Computed values

compound, space group, theory, remark, result
MgNiO₃, "Pnma, #62", r2SCAN+U shifted to the HSE06 gap, -, long-wavelength index of refraction 3.51; high-frequency dielectric constant 12.3; index of refraction n for 589 nm light 3.97; double refraction at long wavelengths 0.428; Δn(589 nm) 1.122; photon energy at which the direct absorption coefficient reaches 1 μm⁻¹ 1.22 eV
C₁₀H₁₀O₄, "P1̄, #2", r2SCAN+rVV10 shifted to the HSE06 gap, -, long-wavelength index of refraction 1.72; high-frequency dielectric constant 2.95; index of refraction n for 589 nm light 1.76; double refraction at long wavelengths 0.378; Δn(589 nm) 0.424; Abbe number (ν_d) 25
MgRu₆Si₅, "Immm, #71", DFT (r2SCAN), -, Ru 4d electron count per atom (filled states) 7.6; occupied Ru 4d band centre relative to E_F -2.88 eV; Si 3p electron count per atom (filled states) 2.6; occupied Si 3p band centre relative to E_F -4.87 eV
Ti₄Co₅Ir₃, "Pm, #6", DFT-LDA, doubtful: it includes the strain energy of another functional's geometry, "energy of mixing ΔE_mix (reference states: TiIr₂ and TiCo₂, both in space group Pnma) -0.595 meV atom⁻¹"
wurtzstannite Cu₂HgGeS₄, -, HSE06 + SOC, -, intrinsic electron or hole concentration at 900 K 2.5e+16 per cm³
CsH₄I₃, "C2/m, #12", hybrid DFT (HSE06), -, calculated minimum direct band gap 2.59 eV; calculated band gap in the presence of spin-orbit coupling 2.28 eV; calculated smallest same-k valence-to-conduction gap with SOC 2.34 eV
barium bisulfide (Ba(SH)₂), "P3̄m1, #164", hybrid DFT (HSE06), -, calculated band-gap energy 4.2 eV
RbLiPbCl₄, "P2₁/m, #11", r2SCAN+rVV10, -, mean Bader atomic volume of rubidium 28.5 Å³; mean Bader atomic volume of lithium 3.3 Å³; mean Bader atomic volume of lead 23.6 Å³; mean Bader atomic volume of chlorine 33.2 Å³